formula; symmetry; method; shear modulus G [GPa]; E-modulus [GPa]; ν; mass density [g/cc]; bulk modulus [GPa]; elastic anisotropy index Aᵁ
F2 K2 O5 P2; C2/c; r²SCAN; 10.2; 26.1; 0.28; 2.49; 17.6; 2.4